Compound; Space group; Case; Functional; Bulk modulus [GPa]; experiment
Be₅Al₆O₁₄; P2₁; -; r2SCAN; 199; -
Al₂BiSbO₈; Immm; -; PBEsol; 198; -
C₁₆H₁₇ClO₂Sn; Cc; -; r2SCAN+rVV10; 11; -
Ca2ZnGe2O7; P-421m; -; r2SCAN; 88; -
Y₃Ni₁₉B₁₀; C2/m; -; r2SCAN; 218; -
Sr₂LaSnO; P4/mmm; -; r2SCAN+rVV10; 60; -
BaLaBS₄; P2₁/m; -; r2SCAN; 46; -
Nb₂FeIn; P4/mmm; -; r2SCAN; 148; -
Mn₃Se₄; P1̄; -; r2SCAN; 45; -
Dy-124 (Ba₂DyCu₄O₈); -; -; r2SCAN; 119; -
Sc₈Mg; Fmmm; -; r2SCAN; 54; -
Rb₂TaSCl₅; I4mm; -; PBEsol; 13; -
SbO2; Cc; -; r2SCAN; 28; SbO2 (β): bulk modulus = 105 GPa
GaGeO₃; Cc; -; r2SCAN; 74; -
half-Heusler zirconium nickel tin; -; -; LAK; 119; -
NbWCo₄; F4̄3m; -; MACE-MPA-0 (machine-learned potential); 239; -
EuGaGe; P6₃/mmc; -; r2SCAN; 56; -
BiAuIn₄Se₈; R3m; -; r2SCAN+rVV10; 63; -
Ba₂CrMn₂P₂O₂; I4̄m2; -; r2SCAN; 75; -
Na2PtO3; Fddd; -; r2SCAN; 115; -
MnAlGeO₅; Pnnm; -; r2SCAN+U; 126; -
LaRh2Sn4; Pnma; -; r2SCAN; 100; -
CsNbN₂; Fd3̄m; -; r2SCAN; 104; -
HfTaN₃; Pnma; -; r2SCAN; 277; -
MgRhGe₂; Cmcm; -; r2SCAN; 108; -
KB2AsO6; R-3; on the lattice of KB2SbO6; PBEsol; 45; -
Ta4GeP; P4/mcc; -; r2SCAN; 225; -
V₆CoAu; Pm3̄; -; r2SCAN; 176; -
Mg₄SnGe; P4/mmm; -; r2SCAN; 50; -
CuSb; P2₁/m; -; r2SCAN; 29; -
Mg₂Zn₂InNS₄; Pca2₁; -; r2SCAN; 79; -
ZrTiCo6Al4; I4/mmm; -; PBEsol; 183; -